According to r²SCAN+rVV10, C₁₃H₁₁FO₄ [P1̄, triclinic] has an electron effective mass of 9.90 m0.
At the r²SCAN level, amorphous Si₀.₃₇Ti₀.₃₂Nb₀.₃₁O₂.₁₅₅ (remark: a learned potential made the glass) shows an ε_s of 15.049.
According to r²SCAN+rVV10, NiPd₃Si₈ [Pm3̄m, cubic] (remark: doubtful: it includes the strain energy of another functional's geometry) has an energy of mixing ΔE_mix (reference states: NiSi₂ and PdSi₂, both in space group Fm3̄m) of 9.826 meV per atom.
According to r²SCAN+rVV10, AuScSnTe3 [P21/m] has an electron m* at 15° relative to the a axis of 0.23 m0, an effective electron mass in the b direction of 0.37 m0 and a m_e* at 15° from the ab-plane normal of 1.6 m0.
At the r²SCAN level, LiAgPuF₆ [P3̄1c, trigonal] shows a site-resolved magnetic moment (Pu) of 3.52 μB.
At the r²SCAN level, Ba₂MgGa₂P₄ [C2/m, monoclinic] shows an energy separation between the two highest valence bands of 0.84 eV.
According to GGA-PBEsol, the MnBiS₂Br(100) surface [C2/m, monoclinic] (thickness t = 12.5 Å) (remark: not the ground state) has a calculated E_gap of 0.0 eV.
According to r²SCAN, LiPu4F10 [P-1] has a magnetization of 1.17 T and a spin polarization at E_F of 100 %.
According to HSE06 + spin-orbit coupling, hole carriers in Ca₃Al₂As₄ [C2/c, monoclinic] has a Seebeck coefficient at 600 K and a carrier concentration of 1e+18 cm⁻³ of 462 μV/K, a Seebeck coefficient at 600 K and a carrier concentration of 1e+19 cm⁻³ of 269 μV/K and a Seebeck coefficient at 600 K and a carrier concentration of 1e+20 cm⁻³ of 110 μV/K.
At the r²SCAN level, Co₂RuAl₃ [P3̄m1, trigonal] shows a bulk modulus K of 205 GPa.
At the r²SCAN+U level, SrMn(BO₃)₂ [R3̄, rhombohedral] (remark: without LO-TO splitting) shows a maximum zone-center phonon frequency (no LO-TO splitting) of 1239 1/cm.
According to r²SCAN, Zn₂SiS₄ [I4̄2m, tetragonal] (at T = 600 K) has a grain-interior phonon thermal conductivity parallel to a at 100 nm grain size of 2.8 W m⁻¹ K⁻¹, a lattice contribution to the thermal conductivity along b within one grain of size 100 nm of 2.8 W m⁻¹ K⁻¹ and a c-axis lattice thermal conductivity of a single 100 nm grain of 4.0 W m⁻¹ K⁻¹.
At the HSE level, Hf_Ga–S_O in monoclinic gallium sesquioxide (remark: Hf_Ga–S_O(+5) may not be converged; the host may rearrange around Hf_Ga–S_O(+5); shallow levels aren't counted) shows a most positive stable net charge of 5 e.
At the r²SCAN level, CdZnS2 [Pmc21] (at 300 K) shows a cubic-to-harmonic force ratio in percent at classical thermal displacements of 22, a four-phonon percentage of the total scattering rate of heat-carrying phonons of 23 and a 100 × κ_C/(κ_P + κ_C) of 1.
According to r²SCAN+rVV10 with HSE06 band edges, the V_Sb defect in InAl₂Sb₃ [Cc, monoclinic] (4a position (0.13, 0.09, 0.39), optimal growth conditions for forming this defect) has a formation energy (charge -3, Fermi level at VBM) of 5.49 eV.
According to r²SCAN+rVV10, MgAlPO [P2] has a formation energy of -1.8 eV per atom.